First-principles data

PBEsol predicts that Al6GaP4As3 in R3m has a formation energy of -0.48 eV/atom.
PBEsol gives cubic Hf3N4 in I-43d a formation energy of -1.71 eV/atom.
r²SCAN+U gives Sr2DyPuO6 in P21/c a formation energy of -3.42 eV/atom.
rVV10 predicts that Nb2PdSe5S in Cm has a formation energy of -0.70 eV/atom.
r²SCAN+rVV10 predicts that C10H20CdN10O10 in P-1 has a formation energy of -0.55 eV/atom.
r²SCAN predicts that PbCuScSeS2 in Cmcm has a formation energy of -1.16 eV/atom.
r²SCAN gives Co2YLa in Amm2 a formation energy of -0.02 eV/atom.
r²SCAN gives a random alloy of Sn0.738S0.262O2 in P42/mnm (remark: The cell didn't keep the structure that is given, since its atoms lie 0.29 Å (rms) from their sites, so its values are those of a distorted form; Its mixing energy is beyond any such alloy's, so the calculation probably failed) a formation energy of -1.49 eV/atom.
LAK gives OsO4 in C2/c a formation energy of -1.16 eV/atom. Experiment gives it a formation enthalpy of -386 kJ/mol (298 K).
r²SCAN+rVV10 predicts that BiCl3 in Pnma has a formation energy of -1.22 eV/atom. Measurements on BiCl3 (phase not stated) find a formation enthalpy of -379.1 kJ/mol (298 K).
r²SCAN gives ScCa4N3 in R-3m a formation energy of -1.15 eV/atom.
r²SCAN+rVV10 gives C18H18N2 in P-1 a formation energy of 0.08 eV/atom.